Computed values

Calculations on orthorhombic Ta$_2$RuPt (Cmmm) (-1.6% axial strain in the [001] direction) with PBEsol+DMFT yield an electronic heat capacity coefficient γ of 5.020 mJ/(mol K²).